Task: estimate the r²SCAN+rVV10 result for AgBi$_{3}$Te$_{5}$ [C2/m].
Answer: bulk over shear modulus 2.40, longitudinal sound speed 2.75 km/s, transverse sound speed 1.42 km/s, mean sound speed 1.59 km/s, Debye temperature 148 K and minimum lattice thermal conductivity 0.30 W/(m K)

Task: estimate the r2SCAN result for recoil-free γ-ray resonance absorption by ruthenium-99 in NbRuAu [Cmcm].
Answer: isomer shift against Ru metal (Ru) -0.06 mm/s, quadrupole coupling (Ru) 0.37 mm/s, field gradient Vzz (Ru) 4.72 ×10²¹ V/m² and field gradient's asymmetry (Ru) 0.47

Task: estimate the r2SCAN result for Zr$_{2}$TiRu$_{3}$ [P4/mmm].
Answer: mean interband ε2 from 800 to 2500 nm 27

Q: What does r2SCAN give for Sr$_{3}$Au$_{3}$Sn$_{2}$ [Cmcm]?
A: The electrons per atom (filled shells, Au 5d) is 9.7, the band centre from the Fermi level (filled shells, Au 5d) is -4.63 eV, the electrons per atom (filled shells, Sn 5s) is 1.7, the band centre from the Fermi level (filled shells, Sn 5s) is -7.32 eV, the electrons per atom (filled shells, Sn 5p) is 3.5 and the band centre from the Fermi level (filled shells, Sn 5p) is -2.41 eV.

Task: estimate the r2SCAN result for TcSi$_{23}$O$_{48}$ [C2].
Answer: bulk modulus 35 GPa

Task: estimate the HISS result for MgHg$_{3}$SeTe$_{3}$ [R3m] (+1.6% equibiaxial strain in (0001)).
Answer: volume 33.5 Å³ per atom

Q: What does PBEsol give for zinc-blende ZnSe [F-43m] (+2.25% uniaxial strain along [110], other dimensions held) (remark: doubtful)?
A: The mean electronic relative permittivity is 7.515 and the long-wavelength refractive index (mean over directions) is 2.741.
As measured, unstrained ZnSe (cubic, F-43m) has a refractive index of 2.6 (single crystal, at 633 nm). As measured, unstrained ZnSe (zincblende, F-43m) has an electronic permittivity of 6.1.

Q: What does r²SCAN+rVV10 give for Ta$_{2}$O$_{5}$–HfO$_{2}$ glass (66.7 mol% Ta$_{2}$O$_{5}$, 33.3 mol% HfO$_{2}$) (remark: a learned potential made the glass)?
A: The electronic dielectric constant is 4.26 and the static dielectric constant is 18.3.